Simulation summary

Q: What does PBEsol give for Sc6RuSe2 (space group P-62m)?
A: The bulk elastic modulus is 85 GPa.

Q: What does r2SCAN give for strontium selenate (SrSeO4) (space group Cmcm)?
A: The C11 is 107 GPa, the C12 is 22.4 GPa, the C13 is 10.8 GPa, the C22 is 121 GPa, the C23 is 24.0 GPa and the C33 is 126 GPa.

Q: What does HSE06 give for MgLuCu2 (space group P4/mmm)?
A: The DOS near EF (about ±0.2 eV) is 0.432 states/eV per atom, the mean magnitude of the group velocity on the Fermi surface is 6.365 10⁵ m/s and the E − E(Fm-3m) is 26.96 meV/atom.

Q: What does r2SCAN give for Ba4Nb3O12 (space group P63mc)?
A: The shortest Nb–O distance is 1.85 Å and the shortest Ba–O distance is 2.72 Å.